Computed values

At the r2SCAN level, thorium technetium oxide (ThTc2O6) [Pnma] shows a calculated band gap of 1.41 eV. At the r2SCAN level, intermetallic HfNbRu2 [Pmma] shows a calculated band gap of 0.00 eV. According to r2SCAN, MnZr2TiS6 [R3] has a calculated band gap of 0.00 eV. At the HSE06 level, TiNb3(PO4)6 [P1] shows a calculated band gap of 1.18 eV. According to HSE06, Pt3TeO8 [P63mc] has a calculated band gap of 1.33 eV. At the HSE06 level, mercury cadmium chloride (HgCdCl2) [R-3m] shows a calculated band gap of 1.73 eV. At the HSEsol level, SrTa2Si4O14 [Pc] shows a calculated band gap of 5.70 eV. According to HSE06, CsHgSbCl6 [P312] has a calculated band gap of 3.48 eV. At the HSE06 level, Cu2Al2TeSe3 [C2] shows a calculated band gap of 2.09 eV. According to r2SCAN+rVV10, potassium lithium neptunium chloride (KLiNpCl6) [P-31c] has a calculated band gap of 1.86 eV. According to evGW0@r2SCAN, ZrTiGe2O8 [Immm] has a calculated band gap of 3.51 eV. At the HSE06 level, sodium zinc gallium selenide (NaZn2GaSe4) [I-42m] shows a calculated band gap of 2.38 eV. At the r2SCAN+rVV10 level, Mg3O2(OH)2 [P-3m1] shows a calculated band gap of 4.92 eV. According to HSE06, a random alloy of Nb1.5Bi0.5O5 [C2/c] has a calculated band gap of 2.40 eV. At the DD-RSH-CAM with spin-orbit coupling level, gallium tin sulfide (Ga2Sn2S5) [Pna21] (r²SCAN-relaxed geometry) shows a calculated band gap of 2.46 eV. Experiment gives Ga2Sn2S5 (orthorhombic) a band gap of 2.02 eV. At the HSE06 level, ReO3-type calcium hexafluorozirconate shows a calculated band gap of 9.26 eV. According to HSE06, CsW2O6F [C2] has a calculated band gap of 4.52 eV. At the HSE06 level, cerium palladium silicide (CePd2Si) [Pnma] shows a calculated band gap of 0.00 eV. According to HSE06, CuMn2(PO4)3 [P-1] has a calculated band gap of 2.32 eV. At the HSE06 level, TiCu3Al8 [C222] (at 3 GPa) shows a calculated band gap of 0.00 eV. According to r2SCAN, holmium palladium arsenide (HoPdAs) [Pnma] (remark: 4f levels left out) has a calculated band gap of 0.00 eV. According to PBEsol, CsZnCdBO3Cl2 [R3] (at 1 GPa) has a calculated band gap of 3.23 eV. According to r2SCAN, intermetallic Y2Pt3AuSn4 [P-4m2] has a calculated band gap of 0.00 eV. According to HSE06, Sr4AcAsSe4 [P21/m] has a calculated band gap of 1.46 eV. According to HSE06, Bi2Cu2Al2S3Cl8 [P63/m] has a calculated band gap of 2.27 eV. At the vdW-DF-cx level, intermetallic VRu [Imma] shows a calculated band gap of 0.00 eV. As measured, VRu (CsCl type, Pm-3m) has a band gap of 0 eV (a metal, no gap). At the HSE06 level, cadmium antimonide (CdSb2) [P-3m1] shows a calculated band gap of 0.00 eV. At the r2SCANh level, Ga2AlNP2 [Imm2] (at 8 GPa) shows a calculated band gap of 1.35 eV. According to PBEsol, magnesium mercury zinc selenide (MgHgZnSe3) [Imm2] (cell parameters taken from MgHgZnS3) has a calculated band gap of 1.01 eV. According to r2SCAN+rVV10, marcasite chromium diantimonide has a calculated band gap of 0.00 eV. As measured, CrSb2 (Pnnm) has a band gap of 0.14 eV (200 to 260 K, thermal gap, resistivity versus temperature). At the HSE06 level, CuSe4S2Br2 [P-1] shows a calculated band gap of 1.33 eV. At the PBEsol level, calcium tin sulfide (CaSnS2) [P4/mmm] (cell parameters taken from CaSnSe2) shows a calculated band gap of 0.00 eV.